Simulation summary

formula	symmetry	system	method	remark	result
Mg2CdO3	P42/mmc	-	r²SCANh	-	V/N 16 A^3/atom
NaBrF2	P63/mmc, no. 194	-0.5% axial strain in the [0001] direction	r2SCAN	-	calculated bandgap energy 2.0 eV
YZrFe2CGe2	Cm, no. 8	-	PBEsol	-	calculated bandgap energy 0.0 eV
manganese cobalt phosphide (MnCoP)	Pnma, no. 62	-	r2SCAN	-	(ρλ)_max (worst transport axis) 33.0 ×10⁻¹⁶ Ω m²; degree of transport spin polarisation 44 %
K2NiF4-type Ba2ZrS4	-	K at the Ba position (KBa)	HSE06	The perfect crystal gains by a distortion that a defect or a carrier set off in another calculation, so it is probably unstable at 0 K, and these numbers are for the undistorted form	(−1/+1) transition level above the valence band 0.70 eV; (−1/+1) transition level below the conduction band 0.66 eV
manganese aluminum boride MAB phase	-	N at the B position (NB), 1 in every 10 substituted	r2SCAN	-	cell parameter a 2.894 angstrom; b lattice parameter 11.21 angstrom; lattice constant c 3.068 angstrom; doped-site bond distance d_avg, averaged over the 2 nearest neighbours 1.493 angstrom; volumetric strain based on volume per atom 11.68 %
hexagonal BeO(11-20) deposited on bcc Mo(100)	-	-	r²SCAN+rVV10	this method missed its lab check	electronic contribution to the film's out-of-plane dielectric constant 2.95
SrIn2I4	C2/m	-	r²SCAN+rVV10 shifted to the HSE06 gap	-	n (λ = 589 nm, E at 4° to a) 2.36; n (E ∥ b, λ = 589 nm) 2.40; refractive index approximately perpendicular to (001) at a wavelength of 589 nm 2.67
strontium indium chloride (SrIn2Cl4)	C2/m, no. 12	-	r²SCAN+rVV10	-	In quadrupolar coupling magnitude 83.2 MHz; highest nuclear quadrupole resonance frequency of indium 13.5 MHz
Ba-Ga-Bi compound BaGaBi	P63mc, no. 186	-	r²SCAN+rVV10	-	volume-normalized absorption cross section of a small nanosphere in water (400–700 nm) 11 μm²/μm³; volume-normalized absorption cross section of a small nanosphere in water (700–1350 nm) 4.5 μm²/μm³
platinum tin telluride (PtSnTe)	Pca21, no. 29	-	r²SCAN + SOC	The undoped crystal's own electrons and holes change the coefficient by 10 μV/K or more up to 10¹⁹ per cm³ at 300 K, up to 10²⁰ at 600 K and up to 10²⁰ at 900 K, and the second set's often at heavier doping and lower temperature too. Those values hang on the gap, and on giving electrons and holes the same relaxation time. r2SCAN usually makes a gap too narrow. HSE06 gives these bands a gap of 0.17 eV	intrinsic S at room temperature (DOS scattering model) 7 μV K⁻¹; intrinsic S at T = 600 K (DOS scattering model) -52 μV K⁻¹; intrinsic S at T = 900 K (DOS scattering model) -62 μV K⁻¹
TiSeS	R3m, no. 160	-	r²SCAN+rVV10	-	average Bader charge of Ti 1.78 e; average Bader charge of Se -0.81 e; average Bader charge of S -0.97 e
iridium platinum germanide (IrPt3Ge4)	Pm, no. 6	neutral Ge vacancy (VGe) (next to 1 Ir and 5 Pt), supercell size: 32 atoms, reference: pure elements	MACE-MPA-0 (machine-learned potential)	-	ΔEf 1.6 eV
HfZr2As3	I4/mmm	-	r2SCAN	-	rigidity modulus 67 GPa; elastic modulus 171 GPa
lanthanum silicide (La5Si3)	P63/mcm, no. 193	-	r2SCAN	-	density of electronic states at εF 0.69 per eV per atom
La2MnGa6	Fm-3m	-	r²SCAN + SOC	-	m_orb(Mn) for M ∥ a 0.011 μB
lithium mercury indium telluride (LiHg2InTe4)	I-42m, no. 121	-	r²SCAN+rVV10	-	V/N 34 A^3/atom
ytterbium oxychloride (YbOCl)	R-3m, no. 166	-	r²SCAN+rVV10	-	hole effective mass in the ab plane 4.8 m0; c-axis hole effective mass 2.6 m0
Hf3GeO8	I-42m, no. 121	(001)-oriented surface	HSE06, as a correction to r²SCAN	-	surface HSE06 electron affinity 2.46 eV; surface HSE06 ionisation potential (IP) 8.83 eV
Co-Nb-In compound Co2NbIn	P4/mmm, no. 123	-	r2SCAN	-	plasma frequency 2.51 eV; square root of the mean-square Fermi velocity 2.77 ×10⁵ m/s; product of resistivity and mean free path 26.2 ×10⁻¹⁶ Ω m²; min. plasma freq. 1.55 eV; Drude plasma energy (maximum over directions) 2.88 eV; ρλ product along the best axis 18.7 ×10⁻¹⁶ Ω m²
Mg6S2Se3Te	Pm	-	r2SCAN	-	mass per unit volume 3.055 g cm⁻³; average nearest-neighbor distance ⟨dNN⟩ 2.520 angstrom; cell parameter a 7.251 angstrom; b lattice parameter 4.197 angstrom; lattice constant c 10.26 angstrom; interaxial angle β in the conventional cell 90.36 deg
Mn-Co-Pt compound Mn3Co4Pt3	P3m1, no. 156	-	PBEsol+DMFT	-	maximum long-time d-shell magnetic moment in the paramagnetic phase 1.348 μB; highest instantaneous on-site magnetic moment of the d electrons 2.381 μB; quasiparticle mass enhancement 1/Z 2.442
barium copper aluminum fluoride (Ba2Cu2AlF11)	P32, no. 145	-	r2SCAN	-	elastic constant C15 0.9 GPa
2H-MoTe2	P63/mmc	at 600 K	r²SCAN+rVV10	-	median vg of heat-carrying phonons along the direction of lowest κ 0.99 km/s; median phonon lifetime (heat-carrying modes, minimum-κ direction) 45 ps